Calculated properties

Formula, Space group, Theory, Result
ScFe3, "R-3m, No. 166", r2SCAN meta-GGA, nearest neighbours (Fe–Fe) 2.43 Å; nearest neighbours (Sc–Fe) 2.88 Å
Hf2TiSe6, "C2/m, No. 12", r²SCAN+rVV10, nearest neighbours (Ti–Se) 2.57 Å; nearest neighbours (Hf–Se) 2.64 Å
Sc2MgIr4Al, "P4/mmm, No. 123", r2SCAN meta-GGA, nearest neighbours (Ir–Al) 2.68 Å; nearest neighbours (Sc–Ir) 2.68 Å; nearest neighbours (Mg–Ir) 2.73 Å
Ba2Ag5Au3, "Ibam, No. 72", r2SCAN meta-GGA, nearest neighbours (Ag–Au) 2.74 Å; nearest neighbours (Ag–Ag) 2.77 Å; nearest neighbours (Ba–Au) 3.42 Å
Sm4Si2O7Se3, "I4_1/amd, No. 141", r2SCAN meta-GGA, nearest neighbours (Si–O) 1.63 Å; nearest neighbours (Sm–O) 2.34 Å; nearest neighbours (Sm–Se) 2.93 Å
HoWO4Br, "P-1, No. 2", r2SCAN meta-GGA, nearest neighbours (W–O) 1.76 Å; nearest neighbours (Ho–O) 2.22 Å; nearest neighbours (Ho–Br) 2.88 Å
Pd6PtGe, "Cmmm, No. 65", r2SCAN meta-GGA, nearest neighbours (Pd–Ge) 2.52 Å; nearest neighbours (Pd–Pt) 2.70 Å; nearest neighbours (Pd–Pd) 2.71 Å
Pm2UO6, Immm, r2SCAN meta-GGA, nearest neighbours (U–O) 2.15 Å; nearest neighbours (Pm–O) 2.39 Å
SnSb3Te6, "Cm, No. 8", r²SCAN+rVV10, nearest neighbours (Sb–Te) 2.95 Å; nearest neighbours (Sn–Te) 2.98 Å
K2Na2P4O12·2H2O, "P-1, No. 2", r2SCAN meta-GGA, nearest neighbours (H–O) 0.97 Å; nearest neighbours (P–O) 1.48 Å; nearest neighbours (Na–O) 2.36 Å; nearest neighbours (K–O) 2.72 Å
HfFe2Al5, "I4/mmm, No. 139", r2SCAN meta-GGA, nearest neighbours (Fe–Al) 2.55 Å; nearest neighbours (Hf–Al) 2.77 Å
ordered Rb0.5Na0.5FeBr4, "C2/m, No. 12", r²SCAN+U+rVV10, nearest neighbours (Fe–Br) 2.34 Å; nearest neighbours (Na–Br) 2.89 Å; nearest neighbours (Rb–Br) 3.44 Å
Bi3SbS6, "P2_1/m, No. 11", r²SCAN+rVV10, nearest neighbours (Sb–S) 2.51 Å; nearest neighbours (Bi–S) 2.62 Å
Ti2W3As4, Cm, r2SCAN meta-GGA, nearest neighbours (Ti–As) 2.48 Å; nearest neighbours (W–As) 2.53 Å
CsCrGe2Cl8, "P-3, No. 147", r²SCAN+U+rVV10, nearest neighbours (Ge–Cl) 2.27 Å; nearest neighbours (Cr–Cl) 2.35 Å; nearest neighbours (Cs–Cl) 3.51 Å
TmPdIn, "P-62m, No. 189", r2SCAN meta-GGA, nearest neighbours (Pd–In) 2.74 Å; nearest neighbours (Tm–Pd) 2.98 Å
Sr2LaRh, "P4/nmm, No. 129", r2SCAN meta-GGA, nearest neighbours (La–Rh) 2.92 Å; nearest neighbours (Sr–Rh) 2.92 Å; nearest neighbours (Sr–Sr) 4.13 Å
Cu2CdSiSeS3, "Cm, No. 8", r2SCAN meta-GGA, nearest neighbours (Si–S) 2.15 Å; nearest neighbours (Si–Se) 2.28 Å; nearest neighbours (Cu–S) 2.29 Å; nearest neighbours (Cd–S) 2.55 Å
PrMgNi4H4, "Pmn2_1, No. 31", r2SCAN meta-GGA, nearest neighbours (Ni–H) 1.62 Å; nearest neighbours (Mg–H) 2.17 Å; nearest neighbours (Pr–H) 2.39 Å
LiBaGe2, Pnma, r2SCAN meta-GGA, nearest neighbours (Ge–Ge) 2.47 Å; nearest neighbours (Li–Ge) 2.74 Å; nearest neighbours (Ba–Ge) 3.39 Å
Mg17CuAl11, Cm, r2SCAN meta-GGA, nearest neighbours (Cu–Al) 2.53 Å; nearest neighbours (Al–Al) 2.66 Å; nearest neighbours (Mg–Cu) 2.83 Å; nearest neighbours (Mg–Al) 2.86 Å; nearest neighbours (Mg–Mg) 2.98 Å
CsHgVBr6, C2, r²SCAN+U+rVV10, nearest neighbours (V–Br) 2.51 Å; nearest neighbours (Hg–Br) 2.75 Å; nearest neighbours (Cs–Br) 3.55 Å
Sc4RuCu2Al, "R-3m, No. 166", r2SCAN meta-GGA, nearest neighbours (Sc–Ru) 2.68 Å; nearest neighbours (Sc–Cu) 2.74 Å; nearest neighbours (Sc–Al) 2.89 Å
Mg3[BPO4(OH)3]2·6H2O, "P-1, No. 2", r²SCAN+rVV10, nearest neighbours (H–O) 0.98 Å; nearest neighbours (B–O) 1.44 Å; nearest neighbours (P–O) 1.52 Å; nearest neighbours (Mg–O) 2.00 Å